crystal; space group; functional; result
C4H10Cl4MoO2; Cc; r²SCAN+rVV10; μ_Mo 1.20 Bohr magnetons
Ni6Ti7; R-3m; DFT-r2SCAN; μ_Ni 0.11 Bohr magnetons